Simulation summary

According to r2SCAN+rVV10, for its lowest face, chalcopyrite CdGeAs2 has a surface energy of 0.70 J m-2 and a surface IP of 5.25 eV.